Calculated properties

PBE0 gives chalcopyrite CuGaSe₂ (I-42d) a cell volume of 353.7 Å³ and a number of atoms in the cell of 16.
r²SCAN gives La1 Li1 O6 Ti2 (R3) a cell volume V (hexagonal axes) of 382.8 Å³ and a number of atoms in the cell of 30.